Simulation summary

Task: estimate the HSE06 result for the P-N pair (P_Si–N_i) in 4H-SiC.
Answer: transition level above valence band (+2/+1) 0.21 eV, transition level below conduction band (+2/+1) 2.93 eV, transition level above valence band (+1/0) 1.52 eV and transition level below conduction band (+1/0) 1.62 eV

Task: estimate the HSE06 result for a Nb-on-Ag antisite defect (NbAg) in Rb2AgNbS4 (space group No. 70).
Answer: transition level above valence band (+1/0) 1.26 eV, transition level below conduction band (+1/0) 1.87 eV, transition level above valence band (0/-1) 3.07 eV and transition level below conduction band (0/-1) 0.06 eV

Task: estimate the HSE06 result for a S-site vacancy (VS) in Zr2SeS3 (space group No. 12) (site 4i at 0.37 0 0.05) (remark: further charges may be stable).
Answer: transition level above valence band (+2/+1) 1.29 eV, transition level below conduction band (+2/+1) 0.05 eV, transition level above valence band (+1/0) 1.33 eV and transition level below conduction band (+1/0) 0.01 eV

Q: What does HSE06 give for an interstitial H atom (H_i) in Mg3Nb2O8 (space group No. 64)?
A: The transition level above valence band (+1/-1) is 4.60 eV and the transition level below conduction band (+1/-1) is 1.51 eV.

Q: What does r2SCAN+rVV10 with HSE06 band edges give for I on Te's site in InGa2Te3 (space group C2/m) (site 4i at 0.47 0 0.68)?
A: The transition level above valence band (+1/-1) is 1.08 eV and the transition level below conduction band (+1/-1) is 0.54 eV.

Task: estimate the HSE06 result for substitutional Cl on the S site (ClS) in Ga2TeS4 (space group No. 87).
Answer: transition level above valence band (+1/-1) 1.56 eV and transition level below conduction band (+1/-1) 1.02 eV

Task: estimate the HSE06 result for In on Rb's site in Rb2In2(Te4O10)(TeO3)2 (space group P-1) (remark: further charges may be stable).
Answer: transition level above valence band (+2/0) 1.69 eV and transition level below conduction band (+2/0) 2.62 eV

Q: What does HSE06 give for interstitial Ta (Ta_i) in Ta6O13(TeO3)2 (space group No. 176) (remark: further charges may be stable)?
A: The transition level above valence band (0/-1) is 3.24 eV and the transition level below conduction band (0/-1) is 1.09 eV.

Q: What does r2SCAN with HSE06 band edges give for a Ge-site vacancy (VGe) in MgGeP2 (space group No. 122) (remark: further charges may be stable)?
A: The transition level above valence band (+2/+1) is 0.47 eV, the transition level below conduction band (+2/+1) is 1.64 eV, the transition level above valence band (+1/0) is 0.60 eV, the transition level below conduction band (+1/0) is 1.50 eV, the transition level above valence band (0/-2) is 1.87 eV and the transition level below conduction band (0/-2) is 0.24 eV.

Q: What does HSE06 give for an interstitial Ru atom (Ru_i) in WO3 (space group No. 14) (remark: further charges may be stable)?
A: The transition level above valence band (+4/+3) is 1.88 eV, the transition level below conduction band (+4/+3) is 1.20 eV, the transition level above valence band (+3/+2) is 2.43 eV and the transition level below conduction band (+3/+2) is 0.65 eV.

Q: What does HSE06 give for the Nb-N pair (Nb_Hf–N_i) in monoclinic HfO2 (space group No. 14) (remark: Nb_Hf–N_i(-2) can rearrange into a lower defect; Nb_Hf–N_i(-3) can rearrange into a lower defect; Nb_Hf–N_i can rearrange into a lower defect)?
A: The transition level above valence band (-2/-3) is 4.72 eV and the transition level below conduction band (-2/-3) is 0.97 eV.

Task: estimate the HSE06 result for a Zn-on-S antisite defect (ZnS) in MgZn3S4 (space group No. 215).
Answer: transition level above valence band (+4/+2) 0.36 eV, transition level below conduction band (+4/+2) 3.21 eV, transition level above valence band (+2/+1) 2.03 eV, transition level below conduction band (+2/+1) 1.54 eV, transition level above valence band (+1/0) 2.09 eV and transition level below conduction band (+1/0) 1.48 eV